Calculated properties

Formula; Space group; Theory; Field gradient Vzz (La) [×10²¹ V/m²]; Field gradient's asymmetry (La); Quadrupole coupling size (La) [MHz]; Highest NQR line (La) [MHz]; Field gradient Vzz (Ga) [×10²¹ V/m²]; Field gradient's asymmetry (Ga)
LaIrGa; Pnma; DFT (r2SCAN); 5.44; 0.09; 27.1; 5.80; 3.79; 0.99